Computed values

When BaZn2P2 (No. 139) is calculated with r2SCAN, the shear modulus is 33.2 GPa, the Young's modulus is 84.3 GPa, the Poisson ratio is 0.27, the density is 5.15 g/cm³, the hydrostatic bulk modulus is 60.6 GPa and the universal anisotropy index is 0.80.
When Ca3Au8In (No. 160) is calculated with r2SCAN, the resistivity times mean free path along worst axis is 23.1 ×10⁻¹⁶ Ω m².